La₂O₆ScTi in P2₁/c / r2SCAN+U / vibrational contribution to the free energy at 50 K: 57 meV per atom / vibrational contribution to the free energy at 100 K: 55 meV per atom / vibrational contribution to the free energy at 200 K: 45 meV per atom / vibrational contribution to the free energy at 298 K: 27 meV per atom / vibrational contribution to the free energy at 600 K: -67 meV per atom / vibrational contribution to the free energy at 1000 K: -249 meV per atom
AuMg₃Y₄ in P4/mmm / DFT-r2SCAN / R(450 nm): 48 % / R(550 nm): 52 % / R(633 nm): 54 % / R(650 nm): 54 %
In₂NTi₂ in R-3m / r2SCAN+D3(BJ)-ATM / mean density of states in a window of roughly ±0.2 eV centred on EF: 0.524 states/eV per atom
MnMoN₂(011) surface in Pbcm / DFT-r2SCAN (remark: perhaps lowered by a distortion) / surface formation energy: 2.35 J/m^2
KLiMgO₂ in C2/m / DFT-r2SCAN / magnitude of the Li quadrupole coupling constant: 0.136 MHz / highest Li NQR frequency: 0.070 MHz / EFG tensor eigenvalue Vzz for Mg: 1.94 ×10²¹ V/m² / Mg-site field-gradient asymmetry parameter: 0.34 / magnitude of the Mg quadrupole coupling constant: 9.33 MHz / highest Mg NQR frequency: 2.74 MHz
FeLi₃Na₂O₄ in Pnnm / r2SCAN+U / electron band mass: 14.00 mₑ
Ag₅Ga₂Sn₂ in P-1 / DFT-r2SCAN / Ag 4d PDOS at EF (states/eV/Ag atom): 0.050 / Ga 4s PDOS at EF (states/eV/Ga atom): 0.11 / Ga 4p PDOS at EF (states/eV/Ga atom): 0.32 / Sn 5s PDOS at EF (states/eV/Sn atom): 0.074 / Sn 5p PDOS at EF (states/eV/Sn atom): 0.43
Au₂RuTe₃ in P-31m / r2SCAN+rVV10 / net magnetic moment μ: 0.00 μB/atom
Ca₄GeN₄ in P2₁/c, Sm_Ca, site multiplicity 4, Wyckoff letter e, coordinates 0.05 0.08 0.38 / r2SCAN with HSE06 band edges (remark: 4f levels left out) / E(+1/0) - E_VBM: 2.43 eV / E_CBM - E(+1/0): 0.02 eV
antiperovskite Ba₃OSn, hole transport / r2SCAN + SOC (remark: The undoped crystal's own electrons and holes change the coefficient by 10 μV/K or more up to 10¹⁹ per cm³ at 300 K, up to 10²⁰ at 600 K and up to 10²⁰ at 900 K, and the second set's often at heavier doping and lower temperature too. Those values hang on the overlap, and on giving electrons and holes the same relaxation time. r2SCAN can close a real gap. HSE06 gives these bands a gap of 0.04 eV) / Seebeck coefficient at 900 K and a carrier concentration of 1e+18 cm⁻³: 39 μV/K / Seebeck coefficient at 900 K and a carrier concentration of 1e+19 cm⁻³: 49 μV/K / Seebeck coefficient at 900 K and a carrier concentration of 1e+20 cm⁻³: 111 μV/K / Seebeck coefficient at 900 K and a carrier concentration of 1e+21 cm⁻³: 109 μV/K
C₁₁H₁₄ClNOS in P2₁ / r2SCAN+rVV10 / E_hull: 220 meV per atom / cohesive energy per atom: 4.59 eV/atom / mass density: 1.41 g/cm³
ZrRhGa in P-62m, (11-20) surface, ending in half a plane of Ga over 2 Ga / DFT-r2SCAN / E_vac − EF: 4.38 eV
Al₂La₂Pd in C2/m / DFT-r2SCAN / CIELAB lightness L*: 81 / CIELAB a*: -1 / CIELAB yellow-blue coordinate b*: 1 / C* value in CIELAB color space: 1
SrLaGa3O7 in Cmm2 / DFT-r2SCAN / rms displacement of Ga along the a axis at 298 K: 0.075 Å / rms displacement of Ga along the b axis at 298 K: 0.076 Å / rms displacement of Ga along c at 298 K: 0.074 Å / rms displacement of O along the a axis at 298 K: 0.107 Å / rms displacement of O along the b axis at 298 K: 0.111 Å / rms displacement of O along c at 298 K: 0.088 Å
AgAuPtY in F-43m / DFT-r2SCAN / unscreened Drude plasma frequency ħω_p: 5.89 eV / position of the lowest plasmon resonance: 11.65 eV / onset of interband transitions: 0.31 eV / plasmonic FOM (−Re ε/Im ε) at 633 nm: 1.7 / total solar absorptance of an opaque surface: 30 % / visible transmittance T_vis at a film thickness of 10 nm: 48 %
CeO₂(110)/ZnSiAs₂(110) / r2SCAN+rVV10 with HSE06 band edges / VBO (CeO₂ − ZnSiAs₂): -2.70 eV / CBO (CeO₂ − ZnSiAs₂): -0.91 eV
TaNi₃(100)/SrCaSi(100) / r2SCAN+rVV10 / shortest nearest-neighbor distance across the interface: 2.75 Å / interface dipole: 2.95 eV
In4Sb2S9 in P-3c1, at 300 K / DFT-r2SCAN / phonon thermal conductivity (κph): 1.2 W m⁻¹ K⁻¹ / isotope-pure lattice thermal conductivity (LTC): 1.2 W m⁻¹ K⁻¹ / phonon thermal conductivity for a grain size of 100 nm: 1.0 W m⁻¹ K⁻¹ / lattice component of thermal diffusivity: 0.70 mm²/s / CV per unit volume: 1.65 MJ/(m³ K) / mode-heat-capacity-weighted average anharmonic linewidth as a percentage of frequency: 7.4
GaOTi₂ in R3m / DFT-r2SCAN / mass density: 5.920 g/cm³ / ⟨dNN⟩: 2.280 Å / unit cell dimension a: 2.904 Å / c: 20.91 Å / mean distance between the oxygen site and the 6 closest atoms: 2.132 Å
RhCoPt2 in R-3m / DFT (LDA) / mean density of states in a window of roughly ±0.2 eV centred on EF: 1.460 states/eV per atom / average Fermi velocity: 3.360 10⁵ m/s / DOS spin polarization near EF: -7.36 % / largest single-site spin moment (m_max): 1.775 μ_B
In₂O₆SnZn(11-20) surface in R3, top layer O, then O and O and, on the other side, top layer O, then O, O and ZnIn₂Sn / DFT-r2SCAN / avg. surface energy γs: 1.44 J/m^2 / energy of filled surface states above the top of the valence band: 0.63 eV / mean tensile surface stress averaged over in-plane directions: 1.9 N/m
LaScO3 in P-6m2 / DFT-PBEsol / lowest zone-center optical phonon frequency (negative if imaginary): 108.6 cm⁻¹ / direction-averaged optical dielectric constant: 4.005 / mean phonon thermal conductivity κph at a temperature of 300 K: 9.977 W m⁻¹ K⁻¹ / basal-plane (⊥ c) lattice thermal conductivity at T = 300 K: 8.961 W m⁻¹ K⁻¹ / lattice contribution to the c-axis thermal conductivity at 300 K: 12.01 W m⁻¹ K⁻¹ / κl,avg (300 K, no isotope scattering): 9.980 W m⁻¹ K⁻¹
Mg₃Pd₅ in Cmmm / DFT-r2SCAN / modulus of rigidity (G): 43.6 GPa / elastic modulus (E): 117 GPa / Poisson ratio: 0.34 / mass density: 8.16 g/cm³ / bulk modulus B: 123 GPa / universal anisotropy: 2.3
OV in R-3m / DFT-HSE06 (remark: doubtful: it includes the strain energy of another functional's geometry) / enthalpy of formation: -1.71 eV/atom; vs measured: OV (face-centred cubic, Fm-3m): formation enthalpy -431.8 kJ/mol (298 K)
Pt₂S₂Se₄Sn in P3m1, -2.4% uniaxial deformation along [1-100] / r2SCAN+D3(BJ) / cell volume per atom: 21.7 Å³/atom
TeY₂Zn₂ in P-6m2 / DFT-r2SCAN / modulus of rigidity (G): 37.2 GPa / elastic modulus (E): 94.5 GPa / Poisson ratio: 0.27 / mass density: 5.94 g/cm³ / bulk modulus B: 67.8 GPa / universal anisotropy: 0.33
O₆SnTi₂ in P-31m, Oᵢ, under the most favorable growth conditions for the defect / r2SCAN with HSE06 band edges (remark: further charges may be stable) / formation energy (EF = Eg/2): 3.68 eV
CsEr2Ag3Te5 in Cmcm / r2SCAN+rVV10 shifted to the HSE06 gap (remark: 4f levels left out) / theoretical blueshift of the absorption onset from the bandgap: 0.45 eV / energy at which direct absorption first reaches 10 per micrometre: 2.57 eV / α_dir(589 nm): 0.82 per μm / theoretical maximum power conversion efficiency of a 0.5 μm thick solar cell from direct absorption: 16.5 %
C16H19NO3S in P21 / r2SCAN+rVV10 / EFG tensor eigenvalue Vzz for N: -11.4 ×10²¹ V/m² / N-site field-gradient asymmetry parameter: 0.08 / magnitude of the N quadrupole coupling constant: 5.64 MHz / highest N NQR frequency: 4.34 MHz / EFG tensor eigenvalue Vzz for S: 3.61 ×10²¹ V/m² / S-site field-gradient asymmetry parameter: 0.11
Co3Pd in I4/mmm / DFT-r2SCAN / bulk elastic modulus: 196 GPa
InLiSSe in I2₁2₁2₁ / SevenNet-0 (machine-learned potential) / Voigt–Reuss–Hill shear modulus: 14.49 GPa / Young's modulus E in the Hill approximation: 37.69 GPa / VRH Poisson's ratio: 0.300 / longitudinal sound velocity vl (polycrystalline): 3.640 km s⁻¹ / vt (polycrystal): 1.945 km s⁻¹ / Debye temperature derived from elastic moduli: 220.6 K
Au₂FeLa₆ in P2₁/c / DFT-r2SCAN / enthalpy of formation: -0.32 eV/atom